{"compound": "TaCo3H", "space_group": "P63/mmc, #194", "method": "r²SCAN", "remark": "the magnetic order is undecided", "maximum on-site magnetic moment [μ_B]": 0.94, "magnetisation μ0M [T]": 0.00, "modulus of the electron spin polarization P(EF) [%]": 0.0, "energetic preference for ferromagnetism over the lowest-lying alternative ordering [meV per magnetic atom]": -3}
{"compound": "YFe6Co6", "space_group": "Immm, #71", "method": "PBE", "maximum on-site magnetic moment [μ_B]": 2.58, "magnetisation μ0M [T]": 1.71, "modulus of the electron spin polarization P(EF) [%]": 65, "energetic preference for ferromagnetism over the lowest-lying alternative ordering [meV per magnetic atom]": 122}